Simulation summary

## SrY2F8 [P4/mmm]
r²SCAN results
volume: 15.4 Å³/atom

## AlAgMgBa [R3m, no. 160]
r²SCAN results
volume: 29.6 Å³/atom